Calculated properties

1. amorphous aluminum silicon oxide (Al$_{0.71}$Si$_{0.29}$O$_{1.645}$): hybrid DFT (HSE06) (remark: a learned potential made the glass) calculated bandgap with tail states 5.385 eV
2. a-Si$_{30.3}$Al$_{7.6}$O$_{42.2}$N$_{19.9}$: hybrid DFT (HSE06) (remark: a learned potential made the glass) calculated bandgap with tail states 4.754 eV
3. amorphous aluminum silicon oxide (Al$_{0.56}$Si$_{0.44}$O$_{1.72}$): hybrid DFT (HSE06) (remark: a learned potential made the glass) calculated bandgap with tail states 5.69 eV
4. amorphous silicon aluminum yttrium oxide (Si$_{0.41}$Al$_{0.33}$Y$_{0.26}$O$_{1.705}$): hybrid DFT (HSE06) (remark: a learned potential made the glass) calculated bandgap with tail states 5.626 eV
5. a-Si$_{20.7}$Al$_{12.2}$La$_{7.7}$O$_{36.3}$N$_{23.2}$: hybrid DFT (HSE06) (remark: a learned potential made the glass) calculated bandgap with tail states 4.193 eV
6. a-Si$_{17.4}$Al$_{9.9}$Ta$_{4.6}$Sc$_{3.5}$O$_{60.7}$N$_{3.9}$: hybrid DFT (HSE06) (remark: a learned potential made the glass) calculated bandgap with tail states 4.763 eV